* Ag2PdLa8 (C2/m, monoclinic): r²SCAN small-sphere absorption in water over the 400–700 nm range 20 μm²/μm³, small-sphere absorption in water over the 700–1350 nm range 3.8 μm²/μm³
* Li3Na3TePo2 (Imm2, orthorhombic), +2.25% uniaxial strain along [001]: r²SCAN (remark: without LO-TO splitting) ω_max(Γ) 253 cm⁻¹
* TlAgCeBr6 (P-31c): r2SCAN+rVV10 atomic volume 34.7 Å³/atom
* VTa2C2 (C2/m, monoclinic): r²SCAN small-sphere absorption in water over the 400–700 nm range 13 μm²/μm³, small-sphere absorption in water over the 700–1350 nm range 5.2 μm²/μm³